Computed values

At the DFT-r2SCAN level, SrLa<sub>2</sub>Ta<sub>2</sub>N<sub>6</sub> (I4/mmm) (temperature: 600 K) shows a median group velocity of heat-carrying phonons along the direction of lowest thermal conductivity of 1.9 km/s and a median phonon lifetime (heat-carrying modes, minimum-κ direction) of 5.6 ps.